Calculated properties

| Crystal | Space group | Theory | Result |
|---|---|---|---|
| PtPdCd4 | P4/mmm, tetragonal | DFT (PBEsol) | cell volume V (Z = 1) 125.6 Å³ |
| PdAlPb | F-43m, cubic | DFT (PBEsol) | cell volume V (12 atoms) 249.6 Å³; volume per atom 20.80 Å³ |
| scheelite-type CaMoO4 | I41/a | RPBE | cell volume V (Z = 4) 340.8 Å³ |
| Mg2Al2S3Te2 | P-3m1, trigonal | HSE06+D3 | cell volume V (9 atoms) 215.5 Å³ |
| Na3LiWO5 | P-1, triclinic | r2SCAN meta-GGA | cell volume V (Z = 2) 226.4 Å³ |
| ScPtCuGa | F-43m, cubic | PET-OMat-S (machine-learned potential) | cell volume V 252.5 Å³; number of formula units Z 4 |
| InGeTe | C2/m, monoclinic | r2SCAN+rVV10 | cell volume V (Z = 4) 373.1 Å³ |
| FeN4 (iron tetranitride) | P-1, triclinic | r2SCAN meta-GGA | cell volume V (5 atoms) 37.25 Å³; volume per atom 7.450 Å³ |
| Bi3O4 | C2/c, monoclinic | r2SCAN+rVV10 | cell volume V (140 atoms) 2533 Å³ |
| SrBeF4 (strontium tetrafluoroberyllate) | I41/amd, tetragonal | r2SCAN meta-GGA | cell volume V 329.5 Å³; number of formula units Z 4 |
| PbAs2O6 | P-31m, trigonal | HSE06 hybrid DFT | cell volume V 114.1 Å³; number of formula units Z 1 |
| Tb5Si3C | P63/mcm, hexagonal | r2SCAN meta-GGA | cell volume V (18 atoms) 403.9 Å³; volume per atom 22.44 Å³ |
| CAl4Cl6O | R3m, rhombohedral | rVV10 | cell volume V (hexagonal axes) 934.9 Å³; number of atoms in the cell 36; volume per atom 25.97 Å³ |
| CaPd5P | P4/mmm, tetragonal | r2SCAN meta-GGA | cell volume V (Z = 1) 112.7 Å³ |
| BaTe3 (barium tritelluride) | P-421m, tetragonal | DFT (PBEsol) | cell volume V 263.8 Å³; number of formula units Z 2 |
| NaCuO | I4/mmm, tetragonal | CHGNet 0.3.0+D3(BJ) (machine-learned potential) | cell volume V 352.2 Å³; number of atoms in the cell 24 |
| Cu2GeSeS2 | Cc, monoclinic | r2SCAN meta-GGA | cell volume V 463.9 Å³; number of atoms in the cell 24; volume per atom 19.33 Å³ |
| yttrium monoaluminate perovskite | - | BEEF-vdW | cell volume V (Z = 4) 209.9 Å³ |
| InGaPAs | Cm, monoclinic | PET-OMat-S (machine-learned potential) | cell volume V 400.8 Å³; number of atoms in the cell 16 |
| Y2Rh2Si | Immm | r2SCAN meta-GGA | cell volume V (Z = 2) 195.1 Å³ |
| C18H12P4 | P-1 | PET-OMat-S+D3(BJ) (machine-learned potential) | cell volume V 420.1 Å³; number of atoms in the cell 34 |
| WHfSe4 | P1, triclinic | rev-vdW-DF2 | cell volume V (Z = 1) 133.1 Å³ |
| 3R-tantalum disulphide | - | PBE+D3(BJ) | cell volume V (hexagonal axes, Z = 3) 168.4 Å³ |
| GaS (gallium monosulfide) | Fm-3m, cubic | r2SCAN+rVV10 | cell volume V (8 atoms) 140.3 Å³ |
| HfSnS2Se2 | P2/m, monoclinic | PET-OMat-S+D3(BJ) (machine-learned potential) | cell volume V 142.4 Å³; number of atoms in the cell 6 |
| C7H8N2O2 | P-1, triclinic | r2SCAN+rVV10 | cell volume V (Z = 2) 345.0 Å³ |
| Co5Ni3SiGe3 | P3m1, trigonal | DFT (PBEsol) | cell volume V (Z = 1) 132.5 Å³ |
| Ti3Ru3Ir2PtSn3 | Imm2, orthorhombic | r2SCAN meta-GGA | cell volume V 376.4 Å³; number of formula units Z 2; volume per atom 15.68 Å³ |
| Ra4SrHf5O15 | R-3m, rhombohedral | r2SCAN meta-GGA | cell volume V (hexagonal axes) 1110 Å³; number of formula units Z 3 |
| NiSn4 | Fmmm, orthorhombic | optPBE-vdW | cell volume V 498.8 Å³; number of formula units Z 4 |
| PtIrSi | P4/nmm, tetragonal | r2SCAN meta-GGA | cell volume V 89.51 Å³; number of atoms in the cell 6 |
| C40 moly disilicide | - | r2SCAN meta-GGA | cell volume V (9 atoms) 119.9 Å³ |